Simulation summary

## η2-CuAl(51-1) slab (space group No. 12)
r2SCAN results
electron work function: 4.67 eV

## Ba4Mo3O10(101) slab (space group No. 139), O-terminated, with Ba, O, Ba and O beneath
r2SCAN results
electron work function: 1.47 eV

## La2Rh2In(201) slab (space group No. 127), Rh-terminated, with La beneath
r2SCAN results
electron work function: 3.18 eV

## UTeSe(100) slab (space group No. 62), Te-terminated, with Se beneath
r2SCAN+rVV10 results
electron work function: 5.38 eV

## L12 CoPd3(221) slab
r2SCAN results
electron work function: 4.72 eV

## Au7Cu2(10-10) slab (space group No. 189), 20.0 Å film
HSE06 results
remark: doubtful
electron work function: 5.01 eV

## ordered Hf0.75Ti0.25Te2, tellurium-site arsenic (AsTe) (next to 3 Hf) in a sheet, 1 in 24
r2SCAN results
electron work function: 5.18 eV

## RuSnSe, film, in (010) orientation,, about 9 Å thick (on the ordered crystal's own axes), with Te for the outermost Se
r2SCAN results
electron work function: 4.45 eV

## TlAc4Te3(100) slab (space group No. 139)
r2SCAN+rVV10 results
electron work function: 2.92 eV

## MgPd2Cu, film, in (110) orientation,, about 11 Å thick, with Al for the outermost Cu
r2SCAN results
electron work function: 4.34 eV

## CaMnFeP2(101) slab (space group No. 119), P-terminated, with Fe beneath
r2SCAN results
electron work function: 4.54 eV

## MgAg3Zn3(10-10) slab (space group No. 176), 13.0 Å film
LDA results
electron work function: 4.29 eV